Computed values

Ta6Cr3Fe3C2 (space group Imm2) / r2SCAN / N_5d(EF) of Ta in states/(eV·Ta atom) 0.36 / N_3d(EF) of Cr in states/(eV·Cr atom) 0.56 / N_3d(EF) of Fe in states/(eV·Fe atom) 0.27 / N_2p(EF) of C in states/(eV·C atom) 0.048
Ni3 Si1 Zn2 (space group Cmmm, #65) / r2SCAN / N_3d(EF) of Ni in states/(eV·Ni atom) 0.53 / N_3d(EF) of Zn in states/(eV·Zn atom) 0.010 / N_3p(EF) of Si in states/(eV·Si atom) 0.29
La1 Pt3 Si1 (space group I4mm, #107) / r2SCAN / N_5d(EF) of La in states/(eV·La atom) 0.67 / N_4f(EF) of La in states/(eV·La atom) 0.10 / N_5d(EF) of Pt in states/(eV·Pt atom) 0.28 / N_3p(EF) of Si in states/(eV·Si atom) 0.45
Sc3Ni8Ir (space group R3m) / r2SCAN / N_3d(EF) of Sc in states/(eV·Sc atom) 0.45 / N_3d(EF) of Ni in states/(eV·Ni atom) 0.78 / N_5d(EF) of Ir in states/(eV·Ir atom) 1.06
Ga2 La1 Ru2 (space group I4/mmm, #139) / r2SCAN / N_5d(EF) of La in states/(eV·La atom) 0.25 / N_4f(EF) of La in states/(eV·La atom) 0.082 / N_4d(EF) of Ru in states/(eV·Ru atom) 1.02 / N_4s(EF) of Ga in states/(eV·Ga atom) 0.026 / N_4p(EF) of Ga in states/(eV·Ga atom) 0.41
As1 B1 Ni3 (space group C2/m, #12) / r2SCAN / N_3d(EF) of Ni in states/(eV·Ni atom) 0.39 / N_2p(EF) of B in states/(eV·B atom) 0.15 / N_4s(EF) of As in states/(eV·As atom) 0.063 / N_4p(EF) of As in states/(eV·As atom) 0.27
Au2 Pd3 Pt4 (space group P3m1, #156) / r2SCAN / N_4d(EF) of Pd in states/(eV·Pd atom) 1.31 / N_5d(EF) of Pt in states/(eV·Pt atom) 1.35 / N_5d(EF) of Au in states/(eV·Au atom) 0.17
Ga2 Pt1 Ti3 (space group P4/mmm, #123) / r2SCAN / N_3d(EF) of Ti in states/(eV·Ti atom) 0.73 / N_5d(EF) of Pt in states/(eV·Pt atom) 0.14 / N_4s(EF) of Ga in states/(eV·Ga atom) 0.011 / N_4p(EF) of Ga in states/(eV·Ga atom) 0.12
Ag4 As2 Sr1 (space group R-3m, #166) / r2SCAN / N_4d(EF) of Sr in states/(eV·Sr atom) 0.12 / N_4d(EF) of Ag in states/(eV·Ag atom) 0.015 / N_4s(EF) of As in states/(eV·As atom) 0.003 / N_4p(EF) of As in states/(eV·As atom) 0.12
Co1 In2 Sn1 (space group Cmcm, #63) / r2SCAN / N_3d(EF) of Co in states/(eV·Co atom) 0.54 / N_5s(EF) of In in states/(eV·In atom) 0.056 / N_5p(EF) of In in states/(eV·In atom) 0.24 / N_5s(EF) of Sn in states/(eV·Sn atom) 0.028 / N_5p(EF) of Sn in states/(eV·Sn atom) 0.22
ZrRuIrSn (space group I-4m2) / r2SCAN / N_4d(EF) of Zr in states/(eV·Zr atom) 0.20 / N_4d(EF) of Ru in states/(eV·Ru atom) 0.34 / N_5d(EF) of Ir in states/(eV·Ir atom) 0.22 / N_5s(EF) of Sn in states/(eV·Sn atom) 0.023 / N_5p(EF) of Sn in states/(eV·Sn atom) 0.13
Ti4BBi2 (space group I4/mcm) / r2SCAN / N_3d(EF) of Ti in states/(eV·Ti atom) 0.90 / N_2p(EF) of B in states/(eV·B atom) 0.047 / N_6s(EF) of Bi in states/(eV·Bi atom) 0.009 / N_6p(EF) of Bi in states/(eV·Bi atom) 0.19
Hf2 Ni1 Ru1 (space group P4/mmm, #123) / r2SCAN / N_5d(EF) of Hf in states/(eV·Hf atom) 0.54 / N_3d(EF) of Ni in states/(eV·Ni atom) 0.61 / N_4d(EF) of Ru in states/(eV·Ru atom) 0.20
Al1 Pt5 (space group Cmmm, #65) / r2SCAN / N_5d(EF) of Pt in states/(eV·Pt atom) 0.94 / N_3p(EF) of Al in states/(eV·Al atom) 0.11
Fe2 Ta1 V1 (space group P4/mmm, #123) / r2SCAN / N_5d(EF) of Ta in states/(eV·Ta atom) 0.84 / N_3d(EF) of V in states/(eV·V atom) 0.63 / N_3d(EF) of Fe in states/(eV·Fe atom) 0.65
Mo2 Nb1 Ti8 (space group C2/m, #12) / r2SCAN / N_3d(EF) of Ti in states/(eV·Ti atom) 1.27 / N_4d(EF) of Nb in states/(eV·Nb atom) 1.19 / N_4d(EF) of Mo in states/(eV·Mo atom) 0.64
CaCo2BP (space group I4mm) / r2SCAN / N_3d(EF) of Ca in states/(eV·Ca atom) 0.17 / N_3d(EF) of Co in states/(eV·Co atom) 0.43 / N_2p(EF) of B in states/(eV·B atom) 0.077 / N_3p(EF) of P in states/(eV·P atom) 0.26
Mn4Ni5Si3 (space group Amm2) / r2SCAN / N_3d(EF) of Mn in states/(eV·Mn atom) 0.40 / N_3d(EF) of Ni in states/(eV·Ni atom) 0.50 / N_3p(EF) of Si in states/(eV·Si atom) 0.27
Pt1 Rh2 Sr6 (space group P-31m, #162) / r2SCAN / N_4d(EF) of Sr in states/(eV·Sr atom) 0.40 / N_4d(EF) of Rh in states/(eV·Rh atom) 0.16 / N_5d(EF) of Pt in states/(eV·Pt atom) 0.045
In1 Mg2 Pd1 (space group P63/mmc, #194) / r2SCAN / N_4d(EF) of Pd in states/(eV·Pd atom) 0.13 / N_5s(EF) of In in states/(eV·In atom) 0.055 / N_5p(EF) of In in states/(eV·In atom) 0.70
Cu1 Er2 Ge6 (space group Amm2, #38) / r2SCAN / N_5d(EF) of Er in states/(eV·Er atom) 0.29 / N_3d(EF) of Cu in states/(eV·Cu atom) 0.067 / N_4s(EF) of Ge in states/(eV·Ge atom) 0.025 / N_4p(EF) of Ge in states/(eV·Ge atom) 0.17
antiperovskite Nd3PbN (space group Pm-3m) / r²SCAN+rVV10 / N_5d(EF) of Nd in states/(eV·Nd atom) 0.83 / N_6s(EF) of Pb in states/(eV·Pb atom) 0.023 / N_6p(EF) of Pb in states/(eV·Pb atom) 0.17 / N_2p(EF) of N in states/(eV·N atom) 0.076
Cu6 Pd6 Sr1 (space group Immm, #71) / r2SCAN / N_4d(EF) of Sr in states/(eV·Sr atom) 0.26 / N_4d(EF) of Pd in states/(eV·Pd atom) 0.25 / N_3d(EF) of Cu in states/(eV·Cu atom) 0.089
Bi1 Cu1 Hf1 (space group Pmma, #51) / r²SCAN+rVV10 / N_5d(EF) of Hf in states/(eV·Hf atom) 0.85 / N_3d(EF) of Cu in states/(eV·Cu atom) 0.14 / N_6s(EF) of Bi in states/(eV·Bi atom) 0.027 / N_6p(EF) of Bi in states/(eV·Bi atom) 0.34
Ir1 Se8 Ti3 (space group R-3m, #166) / r²SCAN+rVV10 / N_3d(EF) of Ti in states/(eV·Ti atom) 0.36 / N_5d(EF) of Ir in states/(eV·Ir atom) 0.65 / N_4p(EF) of Se in states/(eV·Se atom) 0.32
Dy1 Ge2 Rh2 (space group I4/mmm, #139) / r2SCAN / N_5d(EF) of Dy in states/(eV·Dy atom) 0.71 / N_4d(EF) of Rh in states/(eV·Rh atom) 0.50 / N_4s(EF) of Ge in states/(eV·Ge atom) 0.024 / N_4p(EF) of Ge in states/(eV·Ge atom) 0.26
C6 Yb1 (space group P63/mmc, #194) / r2SCAN / N_5d(EF) of Yb in states/(eV·Yb atom) 0.40 / N_4f(EF) of Yb in states/(eV·Yb atom) 0.41 / N_2p(EF) of C in states/(eV·C atom) 0.12
C1 Nb3 Sb1 (space group Cmcm, #63) / r2SCAN / N_4d(EF) of Nb in states/(eV·Nb atom) 0.70 / N_2p(EF) of C in states/(eV·C atom) 0.10 / N_5s(EF) of Sb in states/(eV·Sb atom) 0.027 / N_5p(EF) of Sb in states/(eV·Sb atom) 0.13
Rh5Ge3 (space group Pbam) / r2SCAN / N_4d(EF) of Rh in states/(eV·Rh atom) 0.81 / N_4s(EF) of Ge in states/(eV·Ge atom) 0.034 / N_4p(EF) of Ge in states/(eV·Ge atom) 0.18
La2RuAu (space group P4/mmm) / r2SCAN / N_5d(EF) of La in states/(eV·La atom) 0.69 / N_4f(EF) of La in states/(eV·La atom) 0.095 / N_4d(EF) of Ru in states/(eV·Ru atom) 0.82 / N_5d(EF) of Au in states/(eV·Au atom) 0.063
FeSn (space group C2/m) / r2SCAN / N_3d(EF) of Fe in states/(eV·Fe atom) 0.62 / N_5s(EF) of Sn in states/(eV·Sn atom) 0.059 / N_5p(EF) of Sn in states/(eV·Sn atom) 0.23
Ag1 Ni1 S2 (space group R-3m, #166) / r2SCAN / N_4d(EF) of Ag in states/(eV·Ag atom) 0.078 / N_3d(EF) of Ni in states/(eV·Ni atom) 0.62 / N_3p(EF) of S in states/(eV·S atom) 0.55